compound & space group & functional & result \\
\hline
Mg₅Bi & R32, rhombohedral & DFT (r2SCAN) & electrons per atom (filled shells, Bi 6s) 2.0; band centre from the Fermi level (filled shells, Bi 6s) -11.50 eV; electrons per atom (filled shells, Bi 6p) 4.5; band centre from the Fermi level (filled shells, Bi 6p) -3.46 eV \\
ordered LaGa₀.₅Al₀.₅ & P2₁/m, monoclinic & DFT (r2SCAN) & electrons per atom (filled shells, Ga 4p) 2.3; band centre from the Fermi level (filled shells, Ga 4p) -1.46 eV; electrons per atom (filled shells, Al 3p) 2.1; band centre from the Fermi level (filled shells, Al 3p) -1.45 eV \\
tilasite (CaMg(AsO₄)F) & - & DFT (r2SCAN) & electrons per atom (filled shells, As 4s) 0.5; band centre from the valence band top (filled shells, As 4s) -7.63 eV; electrons per atom (filled shells, As 4p) 1.2; band centre from the valence band top (filled shells, As 4p) -4.06 eV; electrons per atom (filled shells, O 2p) 5.1; band centre from the valence band top (filled shells, O 2p) -1.76 eV \\
Mg₂TaPd₈ & C2/m, monoclinic & DFT (r2SCAN) & electrons per atom (filled shells, Ta 5d) 3.6; band centre from the Fermi level (filled shells, Ta 5d) -3.36 eV; electrons per atom (filled shells, Pd 4d) 9.4; band centre from the Fermi level (filled shells, Pd 4d) -3.01 eV \\
Gd₂CoSn₄ & Amm2, orthorhombic & DFT (r2SCAN) & electrons per atom (filled shells, Sn 5s) 1.4; band centre from the Fermi level (filled shells, Sn 5s) -7.57 eV; electrons per atom (filled shells, Sn 5p) 2.7; band centre from the Fermi level (filled shells, Sn 5p) -2.84 eV \\
Y8Sn3BiTe4 & R-3m & r2SCAN+rVV10 & electrons per atom (filled shells, Bi 6s) 1.6; band centre from the Fermi level (filled shells, Bi 6s) -11.26 eV; electrons per atom (filled shells, Bi 6p) 3.9; band centre from the Fermi level (filled shells, Bi 6p) -2.64 eV; electrons per atom (filled shells, Te 5s) 1.7; band centre from the Fermi level (filled shells, Te 5s) -12.36 eV \\
Sr₃Pt₇Au₂ & R-3m, rhombohedral & DFT (r2SCAN) & electrons per atom (filled shells, Pt 5d) 9.2; band centre from the Fermi level (filled shells, Pt 5d) -3.02 eV; electrons per atom (filled shells, Au 5d) 9.7; band centre from the Fermi level (filled shells, Au 5d) -4.54 eV \\
Ta3Mn8Al & P3m1 & DFT (r2SCAN) & electrons per atom (filled shells, Ta 5d) 4.1; band centre from the Fermi level (filled shells, Ta 5d) -2.36 eV; electrons per atom (filled shells, Mn 3d) 5.8; band centre from the Fermi level (filled shells, Mn 3d) -2.56 eV; electrons per atom (filled shells, Al 3p) 2.6; band centre from the Fermi level (filled shells, Al 3p) -3.56 eV \\
MgTiNi2Sn2 & R3m & DFT (r2SCAN) & electrons per atom (filled shells, Ti 3d) 2.8; band centre from the Fermi level (filled shells, Ti 3d) -1.58 eV; electrons per atom (filled shells, Ni 3d) 8.9; band centre from the Fermi level (filled shells, Ni 3d) -1.95 eV; electrons per atom (filled shells, Sn 5s) 1.5; band centre from the Fermi level (filled shells, Sn 5s) -7.54 eV \\
ScPd₂Ge₃ & I4/mmm, tetragonal & DFT (r2SCAN) & electrons per atom (filled shells, Ge 4p) 2.8; band centre from the Fermi level (filled shells, Ge 4p) -3.62 eV \\
BiFeSe & Pbca, orthorhombic & DFT (r2SCAN) & electrons per atom (filled shells, Fe 3d) 6.6; band centre from the Fermi level (filled shells, Fe 3d) -3.09 eV; electrons per atom (filled shells, Bi 6s) 1.9; band centre from the Fermi level (filled shells, Bi 6s) -11.17 eV; electrons per atom (filled shells, Bi 6p) 3.2; band centre from the Fermi level (filled shells, Bi 6p) -3.21 eV \\
EuPdGe₃ & I4mm, tetragonal & DFT (r2SCAN) & electrons per atom (filled shells, Ge 4s) 1.4; band centre from the Fermi level (filled shells, Ge 4s) -8.53 eV; electrons per atom (filled shells, Ge 4p) 2.6; band centre from the Fermi level (filled shells, Ge 4p) -3.51 eV \\
La₂AgAu₄Zn₃ & P-4m2, tetragonal & DFT (r2SCAN) & electrons per atom (filled shells, La 5d) 2.3; band centre from the Fermi level (filled shells, La 5d) -2.54 eV; electrons per atom (filled shells, La 4f) 0.2; band centre from the Fermi level (filled shells, La 4f) -1.95 eV; electrons per atom (filled shells, Ag 4d) 9.8; band centre from the Fermi level (filled shells, Ag 4d) -4.88 eV \\
K2InTe2 & Cmc21 & r2SCAN+rVV10 & electrons per atom (filled shells, K 3p) 6.0; band centre from the Fermi level (filled shells, K 3p) -15.14 eV; electrons per atom (filled shells, In 5s) 1.5; band centre from the Fermi level (filled shells, In 5s) -5.13 eV; electrons per atom (filled shells, In 5p) 1.7; electrons per atom (filled shells, Te 5s) 1.8 \\
ordered Co₃Ge₀.₅Si₀.₅ & P4/mmm, tetragonal & DFT (r2SCAN) & electrons per atom (filled shells, Co 3d) 7.9; band centre from the Fermi level (filled shells, Co 3d) -2.73 eV; electrons per atom (filled shells, Ge 4s) 1.4; band centre from the Fermi level (filled shells, Ge 4s) -10.32 eV; electrons per atom (filled shells, Ge 4p) 3.3; band centre from the Fermi level (filled shells, Ge 4p) -5.00 eV \\
PdPt₂Ga₂ & C2/m, monoclinic & DFT (r2SCAN) & electrons per atom (filled shells, Ga 4p) 2.1; band centre from the Fermi level (filled shells, Ga 4p) -4.29 eV \\
Zr₂PdPt₉ & P4/mmm, tetragonal & DFT (r2SCAN) & electrons per atom (filled shells, Zr 4d) 2.9; band centre from the Fermi level (filled shells, Zr 4d) -3.77 eV; electrons per atom (filled shells, Pd 4d) 9.3; band centre from the Fermi level (filled shells, Pd 4d) -2.42 eV; electrons per atom (filled shells, Pt 5d) 8.9; band centre from the Fermi level (filled shells, Pt 5d) -3.48 eV \\
MgPd₄GaAl₂ & R-3m, rhombohedral & DFT (r2SCAN) & electrons per atom (filled shells, Pd 4d) 9.4; band centre from the Fermi level (filled shells, Pd 4d) -3.83 eV; electrons per atom (filled shells, Ga 4s) 1.0; band centre from the Fermi level (filled shells, Ga 4s) -7.88 eV; electrons per atom (filled shells, Ga 4p) 2.3; band centre from the Fermi level (filled shells, Ga 4p) -4.29 eV \\
MgRh4Ir3 & C2/m & DFT (r2SCAN) & electrons per atom (filled shells, Rh 4d) 8.2; band centre from the Fermi level (filled shells, Rh 4d) -3.00 eV; electrons per atom (filled shells, Ir 5d) 7.9; band centre from the Fermi level (filled shells, Ir 5d) -3.45 eV \\
Au₂PuBr₆ & C2/c, monoclinic & r2SCAN+rVV10 & electrons per atom (filled shells, Au 5d) 9.7; band centre from the Fermi level (filled shells, Au 5d) -2.36 eV; electrons per atom (filled shells, Pu 6d) 2.2; electrons per atom (filled shells, Pu 5f) 5.0; band centre from the Fermi level (filled shells, Pu 5f) -1.89 eV; electrons per atom (filled shells, Br 4p) 5.2 \\
Ni2RuCu & P4/mmm & DFT (r2SCAN) & electrons per atom (filled shells, Ni 3d) 8.8; band centre from the Fermi level (filled shells, Ni 3d) -2.04 eV; electrons per atom (filled shells, Ru 4d) 7.3; band centre from the Fermi level (filled shells, Ru 4d) -3.42 eV; electrons per atom (filled shells, Cu 3d) 9.8; band centre from the Fermi level (filled shells, Cu 3d) -2.84 eV \\
(NH4)2NaRh(NO2)6 & Fm-3 & DFT (r2SCAN) & electrons per atom (filled shells, O 2p) 4.4; band centre from the valence band top (filled shells, O 2p) -3.58 eV \\
HfZrNi & Ima2, orthorhombic & DFT (r2SCAN) & electrons per atom (filled shells, Hf 5d) 3.1; band centre from the Fermi level (filled shells, Hf 5d) -1.68 eV; electrons per atom (filled shells, Zr 4d) 3.2; band centre from the Fermi level (filled shells, Zr 4d) -1.64 eV; electrons per atom (filled shells, Ni 3d) 8.8; band centre from the Fermi level (filled shells, Ni 3d) -2.40 eV \\
KBeScS₃ & Cmcm, orthorhombic & DFT (r2SCAN) & electrons per atom (filled shells, K 3p) 6.0; band centre from the valence band top (filled shells, K 3p) -13.11 eV; electrons per atom (filled shells, Sc 3d) 1.6; electrons per atom (filled shells, S 3p) 4.8; band centre from the valence band top (filled shells, S 3p) -2.10 eV \\
Tb₃Ru₂Ge₃ & Cmcm, orthorhombic & DFT (r2SCAN) & electrons per atom (filled shells, Ge 4p) 2.9; band centre from the Fermi level (filled shells, Ge 4p) -2.88 eV \\
K5Y2Si4O13F & P21/m & DFT (r2SCAN) & electrons per atom (filled shells, O 2p) 5.2; band centre from the valence band top (filled shells, O 2p) -2.21 eV; electrons per atom (filled shells, F 2p) 5.7; band centre from the valence band top (filled shells, F 2p) -3.33 eV \\
SrAg2Zn10 & Fmmm & DFT (r2SCAN) & electrons per atom (filled shells, Ag 4d) 9.9; band centre from the Fermi level (filled shells, Ag 4d) -5.40 eV; electrons per atom (filled shells, Zn 3d) 10; band centre from the Fermi level (filled shells, Zn 3d) -7.58 eV \\
La₃Nb₈O₂₄ & C2/m, monoclinic & DFT (r2SCAN) & electrons per atom (filled shells, La 5d) 1.1; band centre from the Fermi level (filled shells, La 5d) -5.56 eV; electrons per atom (filled shells, La 4f) 0.2; band centre from the Fermi level (filled shells, La 4f) -4.39 eV; electrons per atom (filled shells, Nb 4d) 2.5; band centre from the Fermi level (filled shells, Nb 4d) -6.54 eV \\
AgIn₅Te₈ & F-43m, cubic & r2SCAN+rVV10 & electrons per atom (filled shells, Ag 4d) 9.9; band centre from the Fermi level (filled shells, Ag 4d) -3.79 eV; electrons per atom (filled shells, In 5s) 1.1; band centre from the Fermi level (filled shells, In 5s) -5.80 eV; electrons per atom (filled shells, In 5p) 1.8; electrons per atom (filled shells, Te 5s) 1.7 \\
La₂Pd₃Zn₂ & C2/m, monoclinic & DFT (r2SCAN) & electrons per atom (filled shells, La 5d) 2.3; band centre from the Fermi level (filled shells, La 5d) -2.20 eV; electrons per atom (filled shells, La 4f) 0.2; band centre from the Fermi level (filled shells, La 4f) -2.01 eV; electrons per atom (filled shells, Pd 4d) 9.4; band centre from the Fermi level (filled shells, Pd 4d) -3.01 eV \\
C7H12Li2O11S & P-1 & r2SCAN+rVV10 & electrons per atom (filled shells, S 3p) 1.3; band centre from the valence band top (filled shells, S 3p) -7.49 eV \\
Cu₂CmO₄ & I4₁/a, tetragonal & r2SCAN+U & electrons per atom (filled shells, Cu 3d) 9.2; band centre from the valence band top (filled shells, Cu 3d) -4.15 eV; electrons per atom (filled shells, Cm 6d) 1.2; band centre from the valence band top (filled shells, Cm 6d) -3.51 eV; electrons per atom (filled shells, Cm 5f) 7.1; band centre from the valence band top (filled shells, Cm 5f) -0.83 eV \\